Crystal, Symmetry, Functional, Result
Hf2SiAs3, P-4m2, r2SCAN, cell volume V (Z = 1) 108.5 Å³
MnCo4Ni3, P-4m2, PET-OMat-S (machine-learned potential), unit-cell volume 88.57 Å³; number of formula units Z 1